DFT results

ZrWSSe3 (P3m1)
functional: rVV10
bulk modulus: 46 GPa